DFT results

r2SCAN+U run on strontium nickel molybdate(100) surface (#87) finished: surface IP = 5.86 eV